First-principles data

formula, space group, theory, result
Sc2CoRhGe2, "P2_1/m, #11", DFT-r2SCAN, unit cell volume 191.6 Å³; number of formula units Z 2; volume per atom 15.97 Å³
V6Cr4MoIn, "Immm, #71", SevenNet-l3i5 (machine-learned potential), cell volume V 330.5 Å³; number of atoms in the cell 24
Si5Ge3Sn2, "Cm, #8", DFT-r2SCAN, cell volume 469.4 Å³; number of formula units Z 2
Ni3Pd, "P6_3/mmc, #194", DFT-PBE, conventional cell volume 96.91 Å³; number of formula units Z 2; volume per atom 12.11 Å³
Ca4C3, "C2/m, #12", DFT-r2SCAN, volume of the unit cell (154 atoms) 3440 Å³; volume per atom 22.34 Å³
HgGa2Si6Se2, "P-3m1, #164", r2SCAN+rVV10, conventional cell volume (Z = 2) 504.2 Å³
Ba4SI3, "R-3m, #166", DFT-r2SCAN, "cell volume (hexagonal axes, Z = 3) 956.9 Å³; volume per atom 39.87 Å³"
NbPt8, "I4/mmm, #139", DFT-PBEsol, volume of the conventional unit cell 272.9 Å³; number of formula units Z 2